Computed values

Q: What does r2SCAN+SOC give for mobile electrons in disodium hexahydroxoplatinate [P-3, no. 147]?
A: The 900 K Seebeck coefficient when doped to 1e+18 carriers per cubic centimeter is -795 uV/K, the 900 K Seebeck coefficient when doped to 1e+19 carriers per cubic centimeter is -596 uV/K, the 900 K Seebeck coefficient when doped to 1e+20 carriers per cubic centimeter is -399 uV/K and the 900 K Seebeck coefficient when doped to 1e+21 carriers per cubic centimeter is -206 uV/K.

Task: estimate the r2SCAN result for Ni3Co [P4/nmm, no. 129].
Answer: transverse wave speed c_T in a polycrystalline solid 3.434 km s⁻¹ and Debye temperature Θ_D from the average sound velocity 519.6 K

Task: estimate the r2SCAN result for Ga2Y [P6/mmm, no. 191].
Answer: mean formation energy of a set of vacancies 1.88 eV

Task: estimate the r2SCAN result for InCu3Te4 [I-42m, no. 121].
Answer: net magnetic moment μ 0.00 Bohr magnetons per atom

Q: What does r2SCAN give for Sn2Mg5Si2 [Cmce, no. 64]?
A: The Sn 5s partial density of states at the Fermi level per eV per Sn atom is 0.052, the Sn 5p partial density of states at the Fermi level per eV per Sn atom is 0.37 and the Si 3p partial density of states at the Fermi level per eV per Si atom is 0.15.

Q: What does r2SCAN give for NpTh2Sr3N6 [C2/m, no. 12]?
A: The electron effective mass m* is 0.39 m_0.

Q: What does WC give for ordered MgGeP1.5As0.5 [C2, no. 5]?
A: The harmonic average of the effective mass of holes over crystal directions is 0.239 m_0.

Task: estimate the optB88-vdW result for Sr2SeH2 [I4/mmm, no. 139] (shear strain of +6.75% between the [110] and [001] directions).
Answer: energy relative to the unstrained structure 5.279 meV per atom and shear stress 1.265 GPa